First-principles data

Co2NiAl3 (space group P4/mmm) by EAM (force field) → cell volume per atom 13 Å³/atom